{"compound": "chalcopyrite SnZnP2", "space_group": "No. 122", "method": "HSE06", "volume of the conventional unit cell [Å³]": 364.5, "number of formula units Z": 4}
{"compound": "Ga6HfSc", "space_group": "No. 123", "method": "r²SCAN", "volume of the conventional unit cell (8 atoms) [Å³]": 134.4}
{"compound": "InOBr", "space_group": "No. 59", "method": "PET-OMat-S+D3(BJ) (machine-learned potential)", "volume of the conventional unit cell (Z = 2) [Å³]": 130.0}
{"compound": "Zn4TeSe2S", "space_group": "No. 111", "method": "SevenNet-l3i5 (machine-learned potential)", "volume of the conventional unit cell [Å³]": 193.4, "number of atoms in the cell": 8, "volume per atom [Å³]": 24.17}
{"compound": "Mg5Pt4Ge", "space_group": "P4/mmm", "method": "r²SCAN", "volume of the conventional unit cell (10 atoms) [Å³]": 160.4, "volume per atom [Å³]": 16.04}
{"compound": "SrHg", "space_group": "Pm-3m", "method": "PET-OMAD-S (machine-learned potential)", "volume of the conventional unit cell (Z = 1) [Å³]": 59.97, "volume per atom [Å³]": 29.98}
{"compound": "TlLiK2Cl6", "space_group": "No. 225", "method": "PET-OMat-S (machine-learned potential)", "volume of the conventional unit cell [Å³]": 1110, "number of formula units Z": 4}
{"compound": "Hf6N6TeS2", "space_group": "No. 162", "method": "mBEEF", "volume of the conventional unit cell (Z = 1) [Å³]": 220.9}
{"compound": "Sr9LaNi5O20", "space_group": "Cmmm", "method": "r²SCAN", "volume of the conventional unit cell (Z = 4) [Å³]": 1784}
{"compound": "BiCoO", "space_group": "No. 166", "method": "r²SCAN", "volume of the conventional unit cell (hexagonal axes) [Å³]": 302.5, "number of formula units Z": 6}
{"compound": "Ga4Si", "space_group": "No. 12", "method": "r²SCAN", "volume of the conventional unit cell (40 atoms) [Å³]": 788.4}
{"compound": "chalcopyrite GaCuSe2", "method": "LDA", "volume of the conventional unit cell (16 atoms) [Å³]": 334.4}